1. C8H16Cl2N4O2 (P2_1): r²SCAN+rVV10 E above hull 264 meV atom⁻¹, cohesive energy per atom 4.23 eV per atom, density 1.57 g/cm³
2. C4 Cu1 N4 Ni1 (Cmcm): r²SCAN+rVV10 E above hull 406 meV atom⁻¹, cohesive energy per atom 5.52 eV per atom, density 2.60 g/cm³
3. O20 Sr1 Ti11 (P-1): r²SCAN+U E above hull 4 meV atom⁻¹, density 4.34 g/cm³
4. C12H20Cl2ORuS (P-1): r²SCAN+rVV10 E above hull 117 meV atom⁻¹, cohesive energy per atom 4.40 eV per atom, density 1.82 g/cm³
5. Cl1 H1 I2 Rb4 (P2/m): r²SCAN+rVV10 E above hull 34 meV atom⁻¹, cohesive energy per atom 2.70 eV per atom, density 3.30 g/cm³, formation energy E_f calculated with spin–orbit coupling (SOC) -1.454 eV per atom
6. Ce1 Cs2 I6 (Fm-3m): r²SCAN+rVV10 E above hull 0.0 meV atom⁻¹, cohesive energy per atom 3.20 eV per atom, density 4.70 g/cm³, formation energy E_f calculated with spin–orbit coupling (SOC) -1.575 eV per atom
7. Ce1 I6 Mg1 (P-31m): r²SCAN+rVV10 E above hull 69 meV atom⁻¹, cohesive energy per atom 3.08 eV per atom, density 4.67 g/cm³, formation energy E_f calculated with spin–orbit coupling (SOC) -1.217 eV per atom
8. langbeinite K2Mg2(SO4)3: r²SCAN E above hull 0.0 meV atom⁻¹, cohesive energy per atom 4.65 eV per atom, density 2.82 g/cm³; vs experiment: density = 2.83 g/cm³ (langbeinite)